[r2SCAN] trigonal Mg₆Rh₂Pt intermetallic (No. 164): K0 = 86 GPa
[PBEsol] tetragonal AgCu₅ intermetallic (No. 123): K0 = 156 GPa